Simulation summary

| formula | symmetry | functional | remark | result |
|---|---|---|---|---|
| CaMn4Se8 | R-3m | r2SCAN | - | volume of the unit cell (hexagonal axes, 39 atoms) 971.5 Å³ |
| rhombohedral EuC2O2N2 | R3c | r2SCAN | - | unit cell volume (hexagonal axes) 1503 Å³; number of formula units Z 18 |
| YCrF6 | R-3 | r2SCAN+rVV10 | - | volume of the unit cell (hexagonal axes, Z = 3) 403.1 Å³ |
| monoclinic K4Ac3CdO8 | C2/m | r2SCAN | - | unit cell volume (32 atoms) 611.5 Å³ |
| Nb3IrNi2 | P4/mmm | SevenNet-l3i5 (machine-learned potential) | doubtful: it relaxed to a cell whose proportions differ from the given one's by over 8% | volume of the unit cell 91.97 Å³; number of formula units Z 1; volume per atom 15.33 Å³ |
| AgIn2SbTe2 | Cmc21 | r2SCAN | - | unit cell volume (Z = 4) 837.4 Å³; volume per atom 34.89 Å³ |
| tetragonal CaZr2Ni2 | I4/mmm | HSE06 | - | volume of the unit cell (10 atoms) 202.4 Å³; volume per atom 20.24 Å³ |
| ScTiIr2 | Cmmm | MACE-MPA-0 (machine-learned potential) | doubtful: it relaxed to a cell whose proportions differ from the given one's by over 8% | cell volume 127.2 Å³; number of atoms in the cell 8 |
| alpha-aluminium | - | r2SCAN | - | cell volume V 63.71 Å³; number of atoms in the cell 4 |
| rhombohedral ordered Zr0.5Ti0.5N | R-3m | PBEsol | - | unit-cell volume (hexagonal axes, 12 atoms) 126.6 Å³ |
| cubic elemental rhodium | Fm-3m | r2SCAN | - | conventional cell volume 54.88 Å³; number of atoms in the cell 4; volume per atom 13.72 Å³ |
| rhombohedral Zn4Pb3Se3Te4 | R3m | PBEsol | - | conventional cell volume (hexagonal axes, Z = 3) 1296 Å³; volume per atom 30.86 Å³ |
| In4PAs2Sb | I-4 | r2SCAN | - | cell volume 469.3 Å³; number of formula units Z 2 |
| cubic iron monoaluminide | Pm-3m | RPBE | - | cell volume V 24.50 Å³; number of formula units Z 1 |
| CaZn3O4 | Cm | PBE | - | volume of the unit cell 218.9 Å³; number of atoms in the cell 16 |
| orthorhombic Al2PAs | Pca21 | PBEsol | - | unit cell volume 315.4 Å³; number of formula units Z 4 |
| orthorhombic lithium iron dioxide | Immm | r2SCAN+U | - | unit cell volume (16 atoms) 213.9 Å³ |
| orthorhombic molybdic anhydride | Pbcn | HSE06 | - | volume of the conventional unit cell 450.9 Å³; number of atoms in the cell 32 |
| CuHg2BS4 | I-4 | HSE06 | - | cell volume (Z = 2) 309.1 Å³ |
| rhombohedral Pb2CGe | R3m | PET-MAD-S 1.6 (machine-learned potential) | - | unit cell volume (hexagonal axes, Z = 3) 303.2 Å³ |
| cubic TaAlCu4 | F-43m | mBEEF | - | conventional cell volume (24 atoms) 308.3 Å³ |
| tetragonal Pd9Ag2Sn | P4/mmm | r2SCAN | - | unit cell volume (Z = 1) 187.4 Å³ |
| trigonal KCdWTe2Cl3 | P3 | r2SCAN+rVV10 | - | volume of the conventional unit cell (32 atoms) 880.0 Å³; volume per atom 27.50 Å³ |
| epsilon-copper(I) antimonide | - | r2SCAN | - | cell volume 116.7 Å³; number of atoms in the cell 8 |